## CoPdAu [P4/nmm]
r²SCAN results
reflectance (450 nm): 57 %
reflectance (550 nm): 64 %
reflectance (633 nm): 69 %
reflectance (650 nm): 69 %

## rhombohedral LaMnO3
r2SCAN+U results
reflectance (450 nm): 10 %
reflectance (550 nm): 3 %
reflectance (633 nm): 22 %
reflectance (650 nm): 24 %

## tetragonal YPt3As [I4mm]
r²SCAN results
reflectance (450 nm): 52 %
reflectance (550 nm): 45 %
reflectance (633 nm): 55 %
reflectance (650 nm): 58 %

## Cu5ZnAl2 [P4/mmm]
r²SCAN results
reflectance (450 nm): 52 %
reflectance (550 nm): 37 %
reflectance (633 nm): 70 %
reflectance (650 nm): 80 %

## tetragonal Zn5In [P4/mmm]
r²SCAN results
reflectance (450 nm): 87 %
reflectance (550 nm): 82 %
reflectance (633 nm): 82 %
reflectance (650 nm): 83 %

## rhombohedral Ca3Mg7Cu2 [R-3m]
r²SCAN results
reflectance (450 nm): 67 %
reflectance (550 nm): 76 %
reflectance (633 nm): 82 %
reflectance (650 nm): 83 %

## Ir2In2Ga [Immm]
r²SCAN results
reflectance (450 nm): 35 %
reflectance (550 nm): 39 %
reflectance (633 nm): 48 %
reflectance (650 nm): 50 %

## hexagonal BaNi4Ga6 [P-6m2]
r²SCAN results
reflectance (450 nm): 44 %
reflectance (550 nm): 57 %
reflectance (633 nm): 66 %
reflectance (650 nm): 67 %